Calculated properties

We ran DFT-r2SCAN on tetragonal Li₆TlGe [P4/mmm] and found that its volume per atom is 16.5 Å^3/atom.
When tetragonal Mn₂O(SO₄) [I4₁/amd] is calculated with DFT-r2SCAN, the enthalpy of formation is -1.73 eV per atom.
When T′-La2PdO4 [I4/mmm] is calculated with DFT-r2SCAN, the crystallographic density Dx is 7.16 g/cm3, the formation energy ΔEcp relative to the most competing phases is 43 meV per atom and the E_coh per atom is 6.15 eV per atom. In experiments on it, the density is 7.177 g/cm³ (powder, X-ray).
When the tetragonal SrBaH₄(101) surface [P4/mmm] (film thickness 7.1 Å) is calculated with DFT-PBEsol, the valence band maximum below the vacuum level is 4.19 eV.
We ran DFT-r2SCAN on tetragonal YOI [P4/nmm] and found that its crystallographic density Dx is 5.20 g/cm3, its formation energy ΔEcp relative to the most competing phases is -107 meV per atom and its E_coh per atom is 5.75 eV per atom.
When antifluorite Li₂Te [Fm-3m] (under 4.5 GPa) is calculated with DFT-PBEsol, the ν_VRH is 0.292, the vL (polycrystal) is 4.256 km/s, the transverse elastic wave velocity in the polycrystal is 2.309 km/s and the Debye temperature ΘD from the average sound velocity is 284.2 K.
We ran DFT-r2SCAN on cubic Th₃AlC [Pm-3m] and found that its volume per atom is 25.8 Å^3/atom.
When cubic Pb₂ScSbO₆ [Fm-3m] is calculated with r2SCAN+rVV10, the crystallographic density Dx is 8.52 g/cm3, the formation energy ΔEcp relative to the most competing phases is 22 meV per atom and the E_coh per atom is 5.14 eV per atom.